{"formula": "Nb3Ge (Pm-3n, A15, average of several measurements, Tc = 21.5 K)", "source": "measured", "Sommerfeld coefficient [mJ/(mol K²)]": 32.4}
{"formula": "YbCu2Si2 (I4/mmm, ThCr2Si2 type, heavy fermion state, low temperature)", "source": "measured", "Sommerfeld coefficient [mJ/(mol K²)]": 150}
{"formula": "Yb4As3 (trigonal charge-ordered, low-temperature T-linear term, low carrier density)", "source": "measured", "Sommerfeld coefficient [mJ/(mol K²)]": 205.1}
{"formula": "Na", "source": "measured", "Sommerfeld coefficient [mJ/(mol K²)]": 1.37}
{"formula": "YbAs (zero field, antiferromagnetic state, below 1 K)", "source": "measured", "Sommerfeld coefficient [mJ/(mol K²)]": 270}
{"formula": "NdOs4As12 (Im-3, filled skutterudite, from fit with Debye and Einstein terms)", "source": "measured", "Sommerfeld coefficient [mJ/(mol K²)]": 258}
{"formula": "Ta (Im-3m, A2)", "source": "measured", "Sommerfeld coefficient [mJ/(mol K²)]": 6.15}
{"formula": "CeCu2Si2 (approximate, heavy fermion state)", "source": "measured", "Sommerfeld coefficient [mJ/(mol K²)]": 1000}
{"formula": "V", "source": "measured", "Sommerfeld coefficient [mJ/(mol K²)]": 9.82}
{"formula": "SnMo6S8 (Chevrel)", "source": "measured", "Sommerfeld coefficient [mJ/(mol K²)]": 79}
{"formula": "YbOs4Sb12 (Im-3, filled skutterudite)", "source": "measured", "Sommerfeld coefficient [mJ/(mol K²)]": 37.1}
{"formula": "As (crystalline)", "source": "measured", "Sommerfeld coefficient [mJ/(mol K²)]": 0.19}